[r²SCAN] ScRu2B3 (No. 63): nearest neighbours (B–B) = 1.72 Å, nearest neighbours (Ru–B) = 2.17 Å, nearest neighbours (Sc–B) = 2.51 Å